Calculated properties

Task: estimate the DFT-r2SCAN result for NiAg2Cu4 [R3m].
Answer: net magnetic moment per formula unit 0.41 μB

Q: What does DFT-r2SCAN give for NaFe3Ni4Sb4 [P-43m]?
A: The total magnetic moment is 12.5 μB per formula unit.

Task: estimate the DFT-r2SCAN result for Ta4WReB4 [P4/m].
Answer: total magnetic moment per formula unit 0.00 μB

Q: What does DFT-r2SCAN give for NdPt2B2C [I4/mmm] (remark: 4f moments left out)?
A: The net moment is 0.00 μB/formula unit.

Task: estimate the DFT-r2SCAN result for TaO(AsO4) [C2].
Answer: magnetic moment 0.00 μB per formula unit

Q: What does DFT-r2SCAN give for Pr2Ni2Sn [Immm] (remark: 4f moments left out)?
A: The total magnetic moment is 0.00 μB/formula unit.

Q: What does DFT-PBEsol give for TaCo2 [Fd-3m]?
A: The magnetic moment is 0.56 μB per formula unit.

Task: estimate the DFT (LDA) result for 1T-CrTe2 [P-3m1].
Answer: magnetic moment 2.29 μB/formula unit

Task: estimate the DFT-r2SCAN result for schafarzikite (FeSb2O4).
Answer: magnetic moment 0.00 μB per formula unit

Q: What does DFT-HSE06 give for elpasolite Rb2NaScF6?
A: The magnetic moment is 0.00 μB per formula unit.

Task: estimate the DFT-r2SCAN result for GdBiThO2 [Cmcm].
Answer: magnetic moment 0.00 μB/formula unit

Q: What does v2-sregTM give for PdNi2Al [P4/mmm] (remark: another spin order may be lower)?
A: The magnetic moment per formula unit is 0.78 μB.

Q: What does DFT-PBEsol give for Th3P4-type Nd3Te4 (remark: 4f moments left out)?
A: The magnetic moment is 0.00 μB per formula unit.

Q: What does r2SCAN+rVV10 give for orthorhombic CsPbCl3 [Pnma]?
A: The net moment is 0.00 μB per formula unit.

Task: estimate the TM result for LuGdO4 [Cm] (remark: other calculations of this phase find no net moment).
Answer: net moment 7.00 μB/formula unit

Q: What does DFT-r2SCAN give for Ac6NpO12 [R-3] (remark: the magnetic order is undecided)?
A: The total spin moment per formula unit is 1.00 μB.

Q: What does r2SCAN+rVV10 give for MgTeO3 [R-3]?
A: The net moment is 0.00 μB/formula unit.

Q: What does r2SCAN+rVV10 give for RbPaF6 [Cmme]?
A: The total magnetic moment is 0.00 μB/formula unit.

Q: What does DFT-PBEsol give for Mn2Fe2Co [Cm] (remark: another spin order may be lower)?
A: The net moment is 3.97 μB per formula unit.

Task: estimate the r2SCAN+D4 result for SeOCl2 [P2_1].
Answer: magnetic moment 0.00 μB per formula unit

Task: estimate the r2SCAN+rVV10 result for Na2CrF4 [P2_1/c].
Answer: net magnetic moment 4.00 μB per formula unit

Q: What does DFT-HSE06 give for Mn2SSe2 [R-3m]?
A: The magnetic moment per formula unit is 8.0 μB.

Task: estimate the DFT (LDA) result for Mn3Co3Sn2 [P-4m2] (remark: another spin order may be lower).
Answer: total spin moment 10.66 μB per formula unit

Task: estimate the DFT-r2SCAN result for dichlorodioxomolybdenum(VI) [R32].
Answer: total magnetic moment per formula unit 0.00 μB